Simulation summary

According to RPBE harmonic vibrations, Au3Pd/Re(0001) at +0.8% strain, 90 °C has a metal–CO stretching frequency for on-top CO of 374 cm⁻¹.